r²SCAN predicts that NbVO4 (I41md) has a calculated least direct gap of 0.45 eV.

HSE gives SbOCl (Pnma) a calculated least direct gap of 3.22 eV.

HSE gives NaNbOF4 (Cc) a calculated least direct gap of 6.20 eV.

GGA-PBE predicts that AgMnF4 (P-1) has a calculated least direct gap of 1.48 eV.

GGA-PBEsol predicts that Li2GeVO5 (P4/nmm) has a calculated least direct gap of 0.69 eV.

HSE gives Rb2CuInBr6 (R-3) a calculated least direct gap of 0.73 eV.

When VO (rock-salt, Fm-3m) is measured, the density is 5.758 g/cm³ (287 K). HSE gives VO (P-62m) a calculated least direct gap of 1.50 eV and a density of 5.26 g/cm³.

HSE predicts that Sr2MgAs2 (Cmc21) has a calculated least direct gap of 1.88 eV.

HSE gives Na2TlBiSe4 (R-3m) a calculated least direct gap of 1.41 eV.

HSE predicts that PbMg(TeO3)2 (P-3m1) has a calculated least direct gap of 3.63 eV.

HSE gives Ca2PtTe2Cl4 (P-3m1) a calculated least direct gap of 1.44 eV.

HSE predicts that RaThBr6 (P-1) has a calculated least direct gap of 4.69 eV.

r²SCAN predicts that V4S3Cl2 (R3m) has a calculated least direct gap of 1.55 eV.

r²SCAN gives NaAlSi3O8 (P2) a calculated least direct gap of 5.66 eV.

r2SCAN+rVV10 predicts that NaNbTe2 (P-6m2) has a calculated least direct gap of 0.99 eV.

HSEsol gives Na3Tm5Ag2Te10 (C2/m) (remark: 4f levels left out) a calculated least direct gap of 1.82 eV.

HSE predicts that RePCl (P2_1/c) has a calculated least direct gap of 1.50 eV.

GGA-PBE gives Pb2(SO4)F2 (C2/c) a calculated least direct gap of 3.82 eV.

HSE gives OsSeS (P2_13) a calculated least direct gap of 0.87 eV.

HSE gives LuThO3I (P4/nmm) a calculated least direct gap of 4.66 eV.

HSEsol predicts that Zn2GeTe4 (I-4) has a calculated least direct gap of 1.19 eV, a calculated band gap with spin-orbit coupling of 0.65 eV, a density of 5.81 g/cm³ and an energy above competing phases of 18 meV/atom.

PBE0 gives LiPO2F2 (Cc) a calculated least direct gap of 8.74 eV, a density of 2.22 g/cm³ and an energy above competing phases of -13 meV/atom.

HSE gives PtI3Cl (Pc) a calculated least direct gap of 1.47 eV.

HSE gives γ-UO2(OH)2 a calculated least direct gap of 4.65 eV.